Mn3Sr4O10 (space group Cmce, #64)
functional: Boltzmann equation in r2SCAN+U
remark: without scattering by spins
κ_lat anisotropy ratio (max/min) at 300 K from BTE calculations using r2SCAN with a Hubbard U correction: 1.96
smallest eigenvalue of the κ_lat tensor (r2SCAN+U, T = 300 K): 1.35 W m-1 K-1
κl,avg (300 K, phonon BTE, r2SCAN+U): 2.00 W m-1 K-1